Ti₄N₅ [C2/m, monoclinic] was studied in MACE-MPA-0 (machine-learned potential), where its conventional cell volume equals 188.5 Å³ and its number of formula units Z equals 2.

Within DFT-r2SCAN, SmPO4 [P21/c] is found to have a unit cell volume of 285.1 Å³, a number of formula units Z of 4 and a volume per atom of 11.88 Å³.

Within EAM (force field), MgPd6Au [P4/mmm] is found to have a cell volume V of 125.4 Å³, a number of formula units Z of 1 and a volume per atom of 15.68 Å³.

Within LAK, NbMo₂CrN₄ [P3̄m1, trigonal] is found to have a cell volume V (Z = 1) of 81.11 Å³.

Within DFT (LDA), CdTlF₆ [P1̄, triclinic] is found to have a volume of the conventional unit cell (Z = 1) of 109.8 Å³ and a volume per atom of 13.72 Å³.

Within DFT-r2SCAN, Fe₅Co₆Si [Immm, orthorhombic] is found to have a conventional cell volume of 271.1 Å³ and a number of atoms in the cell of 24.

Tl₂MnBrCl₅ [I4mm, tetragonal] was studied in DFT-PBEsol, where its unit cell volume equals 449.2 Å³ and its number of atoms in the cell equals 18.

YGaAl₂O₆ [R32, rhombohedral] was studied in DFT (LDA), where its unit-cell volume (hexagonal axes, 30 atoms) equals 281.9 Å³ and its volume per atom equals 9.397 Å³.

OsCl₅ (osmium(V) chloride) [P1̄, triclinic] was studied in r2SCAN+rVV10, where its conventional cell volume equals 291.2 Å³, its number of formula units Z equals 2 and its volume per atom equals 24.27 Å³.

MnIrCoAl [F4̄3m, cubic] was studied in DFT-r2SCAN, where its unit cell volume (16 atoms) equals 203.2 Å³ and its volume per atom equals 12.70 Å³.

Ga₂Al₃N₄As [R3m, rhombohedral] was studied in DFT-PBE, where its unit cell volume (hexagonal axes, 30 atoms) equals 389.9 Å³ and its volume per atom equals 13.00 Å³.

Within DFT-HSE06, SrZn5 [F-43m] is found to have a unit cell volume of 474.1 Å³ and a number of atoms in the cell of 24.